Task: estimate the DFT (r2SCAN) result for LaN3 [C2/m, #12].
Answer: volume of the unit cell (16 atoms) 278.6 Å³ and volume per atom 17.41 Å³

Task: estimate the PET-OMAD-S (machine-learned potential) result for TlHgBr3 [Pm-3m, #221].
Answer: cell volume V 162.5 Å³, number of atoms in the cell 5 and volume per atom 32.50 Å³

Q: What does r2SCAN+rVV10 give for TiSn2O4 [P21/c, #14]?
A: The cell volume V (Z = 2) is 212.8 Å³.

Q: What does MACE-MPA-0 (machine-learned potential) give for Ru2N [I41/amd, #141]?
A: The cell volume (Z = 4) is 135.8 Å³ and the volume per atom is 11.31 Å³.

Task: estimate the DFT (r2SCAN) result for Sc4RuCd5 [P4/m, #83].
Answer: volume of the conventional unit cell 205.5 Å³ and number of atoms in the cell 10

Q: What does r2SCAN+rVV10 give for TaI3Br [Cm, #8]?
A: The unit cell volume is 695.6 Å³ and the number of atoms in the cell is 20.

Q: What does GFN1-xTB (tight binding) give for In3BP4 [P-4m2, #115]?
A: The volume of the unit cell is 181.3 Å³ and the number of atoms in the cell is 8.

Task: estimate the DFT (PBE) result for Zn6S3Se2Te [P3m1].
Answer: unit cell volume 272.4 Å³, number of atoms in the cell 12 and volume per atom 22.70 Å³